DFT results

1. Mo2Ni3Ge in P63/mmc: DFT-r2SCAN 4d orbital population per Mo atom (occupied states) 5.3, E_F-referenced center of mass of the occupied Mo 4d partial DOS -2.39 eV, 3d orbital population per Ni atom (occupied states) 8.8, E_F-referenced center of mass of the occupied Ni 3d partial DOS -2.41 eV, 4s orbital population per Ge atom (occupied states) 1.3, E_F-referenced center of mass of the occupied Ge 4s partial DOS -10.16 eV